crystal  space group  functional  volume-normalised absorption cross-section of a small spherical particle in water over 400–700 nm [μm²/μm³]  volume-normalised absorption cross-section of a small spherical particle in water over 700–1350 nm [μm²/μm³]
La4AuTe2Se  P2/m  r2SCAN+rVV10  18  13
Zn2Ga5Al4  P-1  DFT (r2SCAN)  2.1  0.66
LaPd2Sb  R-3m  DFT (r2SCAN)  20  6.8
CrMn2ZnN  P4/mmm  DFT (r2SCAN)  16  4.8
Pd  I4/mmm  DFT (r2SCAN)  17  2.5
Pt2TiGa  Pmmn  DFT (r2SCAN)  11  4.5
Ba2AgSb  Amm2  r2SCAN+rVV10  16  5.5
Zr4AuC2Bi  P-6m2  DFT (r2SCAN)  17  6.3
TiTaMnRh  P4mm  DFT (r2SCAN)  8.9  4.7
Sr2RhCuAl4  Amm2  DFT (r2SCAN)  25  6.4
Zr2Cu2Al3  Cmcm  DFT (r2SCAN)  16  4.7
WIrB4  P-6m2  DFT (r2SCAN)  9.9  7.6